First-principles data

BaSrCuO3 (space group Imm2) by r²SCAN => calculated band gap E$_g$ 1.10 eV
tetragonal Cu$_2$Ag$_3$F$_7$ (space group I4/mmm) by r2SCAN+U => average volume of silver atoms by Bader partitioning 19.1 Å3, average volume of copper atoms by Bader partitioning 8.1 Å3, average volume of fluorine atoms by Bader partitioning 12.1 Å3
monoclinic ZrSc$_2$Cs$_2$Se$_6$ (space group C2/m) by HSE => calculated direct band gap 2.56 eV, calculated band gap in the presence of spin-orbit coupling 1.71 eV, calculated SOC-corrected minimum direct gap 2.38 eV
monoclinic Cu$_2$SiSe$_3$ (space group Cc), +4.5% (100) biaxial strain by r²SCAN => calculated band gap E$_g$ 0.39 eV
tetragonal AlInTiHf (space group P4mm) by GGA-PBEsol => θ$_D$ from elastic constants 343.8 K
Mn3Pd (space group P63/mmc) by r²SCAN => E(lowest collinear) − E(noncollinear) 18.1 meV per magnetic atom, frozen-geometry noncollinear (NCL) energy gain 18.7 meV per magnetic atom, noncoplanar energy gain ΔE vs. the lowest collinear or coplanar spin arrangement 0.0 meV per magnetic atom, E(trial's own order) − E(lowest order found, collinear or not) 18.1 meV per magnetic atom, angle between the closest noncollinear magnetic moments 120 degrees, m$_{net}$ per magnetic atom (spins free to rotate) 0.00 μ_B
monoclinic Al$_2$CaBa$_2$As$_4$ (space group C2/m) by r2SCAN+rVV10 => nearest-neighbour Al–As distance 2.39 Å, nearest-neighbour Ca–As distance 2.95 Å, nearest-neighbour Ba–As distance 3.31 Å
Al2(B3O7)(OH) (space group Pnma) by r2SCAN shifted to the HSE06 gap => zero-frequency electronic refractive index 1.47, electronic part of the relative permittivity (ε$_{el}$) 2.16, refractive index at 589 nm 1.48, zero-frequency electronic birefringence Δn(0) 0.064, birefringence at 589 nm 0.066, Abbe coefficient 78
rhombohedral AuLiH$_2$ (space group R$\bar{3}$m), uniaxial strain ε = -2% along [11$\bar{2}$0] by MACE-MPA-0 (machine-learned potential) => ΔE vs. the undeformed cell 0.417 meV per atom, uniaxial tensile stress (negative in compression) -0.592 GPa
tetragonal Rh$_3$ZrHf$_2$ (space group P4/mmm) by r²SCAN => Zr quadrupolar coupling constant C$_Q$ (absolute value) 22.0 MHz, highest ν$_{NQR}$(Zr) 6.60 MHz
tetragonal CuRuFeMnTi$_2$ (space group P4/nmm) by r²SCAN => average volume per atom 13.8 A^3/atom
rhombohedral Zn$_2$LaCa$_2$Ge$_2$ (space group R$\bar{3}$m) by r2SCAN+rVV10 => average volume of calcium atoms by Bader partitioning 29.0 Å3, average volume of lanthanum atoms by Bader partitioning 23.3 Å3, average volume of zinc atoms by Bader partitioning 21.0 Å3, average volume of germanium atoms by Bader partitioning 29.5 Å3
tetragonal Ga$_4$AuCu$_3$Ca$_2$ (space group P$\bar{4}$m2) by r²SCAN => N(E$_F$) 0.42 per eV per atom
As₃B₃SeZn (space group R3m), temperature: 300 by r²SCAN => lattice contribution to the c-axis thermal conductivity at room temperature from Boltzmann transport theory at the r2SCAN level 27.85 W m-1 K-1
MgTiIrZn (space group F-43m) by MS2 => average volume per atom 15.0 A^3/atom
monoclinic Zn$_4$Cu$_3$Pt$_2$ (space group C2/m) by r²SCAN => elastic stiffness constant C$_{46}$ 1.2 GPa